First-principles data

We ran DFT-r2SCAN on trigonal LiYCu2As2 (P-3m1) and found that its net spin moment is 0.00 Bohr magnetons per atom.

We ran DFT-PBEsol on cubic RhHg4 (Im-3m) and found that its net spin moment is 0.00 Bohr magnetons per atom.

We ran DFT-r2SCAN on La4Ga3 (I-43d) and found that its net spin moment is 0.00 Bohr magnetons per atom.

When tetragonal Mg2MoO4Br2 (P42/mmc) is calculated with DFT-PBE, the net spin moment is 0.00 Bohr magnetons per atom.

We ran r²SCAN+rVV10 on tetragonal potassium niobate and found that its net spin moment is 0.00 Bohr magnetons per atom.

We ran r²SCAN+D4 on Nb4Te2O13(TeO3) (P21) and found that its net spin moment is 0.00 Bohr magnetons per atom.

We ran DFT-PBE on monoclinic Fe2O2(CO3) (Cc) and found that its net spin moment is 0.00 Bohr magnetons per atom.

We ran DFT-r2SCAN on orthorhombic Li2Fe11Pd3N4 (Pmmm) and found that its net spin moment is 1.58 Bohr magnetons per atom.